First-principles data

We ran r2SCAN+SOC on holes in Tl2SiSe3 (P-1) and found that its S at carrier concentration 1e+18 cm⁻³ and T = 600 K is 655 μV/K, its S at carrier concentration 1e+19 cm⁻³ and T = 600 K is 457 μV/K, its S at carrier concentration 1e+20 cm⁻³ and T = 600 K is 265 μV/K and its S at carrier concentration 1e+21 cm⁻³ and T = 600 K is 99 μV/K.
When holes in triclinic C4H18Cl6Hg3N2O2S2 (P-1) is calculated with r2SCAN+SOC (remark: The holes are so heavy that they may hop rather than move in bands, which the calculation assumes), the S at carrier concentration 1e+18 cm⁻³ and T = 600 K is 755 μV/K, the S at carrier concentration 1e+19 cm⁻³ and T = 600 K is 557 μV/K, the S at carrier concentration 1e+20 cm⁻³ and T = 600 K is 358 μV/K and the S at carrier concentration 1e+21 cm⁻³ and T = 600 K is 158 μV/K.
We ran r2SCAN+SOC on holes in Sr2IrNbO6 (C2/m) (remark: The undoped crystal's own electrons and holes change the coefficient by 10 μV/K or more up to 10¹⁸ per cm³ at 900 K, and the second set's often at heavier doping and lower temperature too. Those values hang on the gap, and on giving electrons and holes the same relaxation time. r2SCAN usually makes a gap too narrow. HSE06 gives these bands a gap of 2.55 eV) and found that its S at carrier concentration 1e+18 cm⁻³ and T = 600 K is 807 μV/K, its S at carrier concentration 1e+19 cm⁻³ and T = 600 K is 609 μV/K, its S at carrier concentration 1e+20 cm⁻³ and T = 600 K is 411 μV/K and its S at carrier concentration 1e+21 cm⁻³ and T = 600 K is 214 μV/K.
We ran r2SCAN+SOC on electrons in monoclinic rubidium pentahydrogen bis(phosphate) (C2/c) and found that its S at carrier concentration 1e+18 cm⁻³ and T = 600 K is -498 μV/K, its S at carrier concentration 1e+19 cm⁻³ and T = 600 K is -302 μV/K and its S at carrier concentration 1e+20 cm⁻³ and T = 600 K is -127 μV/K.
We ran r2SCAN+SOC on electrons in farringtonite magnesium orthophosphate (P21/c) and found that its S at carrier concentration 1e+18 cm⁻³ and T = 600 K is -496 μV/K, its S at carrier concentration 1e+19 cm⁻³ and T = 600 K is -300 μV/K and its S at carrier concentration 1e+20 cm⁻³ and T = 600 K is -126 μV/K.
We ran r2SCAN+SOC on holes in CaAl2Ge2O8 (P-3) (remark: The holes are so heavy that they may hop rather than move in bands, which the calculation assumes) and found that its S at carrier concentration 1e+18 cm⁻³ and T = 600 K is 822 μV/K, its S at carrier concentration 1e+19 cm⁻³ and T = 600 K is 624 μV/K, its S at carrier concentration 1e+20 cm⁻³ and T = 600 K is 426 μV/K and its S at carrier concentration 1e+21 cm⁻³ and T = 600 K is 226 μV/K.
When holes in tetragonal tantalum oxide nitride (I41md) is calculated with HSE06+SOC, the S at carrier concentration 1e+18 cm⁻³ and T = 600 K is 587 μV/K, the S at carrier concentration 1e+19 cm⁻³ and T = 600 K is 390 μV/K, the S at carrier concentration 1e+20 cm⁻³ and T = 600 K is 202 μV/K and the S at carrier concentration 1e+21 cm⁻³ and T = 600 K is 82 μV/K.
We ran r2SCAN+SOC on holes in tetragonal In4GeSb2Te (I-42m) (remark: The undoped crystal's own electrons and holes change the coefficient by 10 μV/K or more up to 10¹⁹ per cm³ at 300 K, up to 10¹⁹ at 600 K and up to 10¹⁹ at 900 K, and the second set's often at heavier doping and lower temperature too. Those values, of which some even have their sign reversed, hang on the gap, and on giving electrons and holes the same relaxation time. r2SCAN usually makes a gap too narrow. HSE06 gives these bands a gap of 0.22 eV) and found that its S at carrier concentration 1e+18 cm⁻³ and T = 600 K is -39 μV/K, its S at carrier concentration 1e+19 cm⁻³ and T = 600 K is 184 μV/K, its S at carrier concentration 1e+20 cm⁻³ and T = 600 K is 151 μV/K and its S at carrier concentration 1e+21 cm⁻³ and T = 600 K is 59 μV/K.
When electrons in monoclinic ordered In0.25Ga0.75N (Cm) is calculated with r2SCAN+SOC, the S at carrier concentration 1e+18 cm⁻³ and T = 600 K is -337 μV/K, the S at carrier concentration 1e+19 cm⁻³ and T = 600 K is -157 μV/K and the S at carrier concentration 1e+20 cm⁻³ and T = 600 K is -49 μV/K.
We ran r2SCAN+SOC on electrons in wurtzite-stannite SnHgAg2S4 (remark: The undoped crystal's own electrons and holes change the coefficient by 10 μV/K or more up to 10¹⁸ per cm³ at 600 K and up to 10¹⁹ at 900 K, and the second set's often at heavier doping and lower temperature too. Those values hang on the gap, and on giving electrons and holes the same relaxation time. r2SCAN usually makes a gap too narrow. HSE06 gives these bands a gap of 1.04 eV) and found that its S at carrier concentration 1e+18 cm⁻³ and T = 600 K is -271 μV/K, its S at carrier concentration 1e+19 cm⁻³ and T = 600 K is -132 μV/K and its S at carrier concentration 1e+20 cm⁻³ and T = 600 K is -48 μV/K.
When electrons in hexagonal calcium silver arsenide CaAgAs (P-62m) is calculated with HSE06+SOC, the S at carrier concentration 1e+18 cm⁻³ and T = 600 K is -1 μV/K, the S at carrier concentration 1e+19 cm⁻³ and T = 600 K is -85 μV/K and the S at carrier concentration 1e+20 cm⁻³ and T = 600 K is -41 μV/K.
We ran HSE06+SOC on holes in rhombohedral lithium barium cadmium germanide Li2BaCd2Ge2 (R-3m) and found that its S at carrier concentration 1e+18 cm⁻³ and T = 600 K is -19 μV/K, its S at carrier concentration 1e+19 cm⁻³ and T = 600 K is -19 μV/K and its S at carrier concentration 1e+20 cm⁻³ and T = 600 K is -18 μV/K.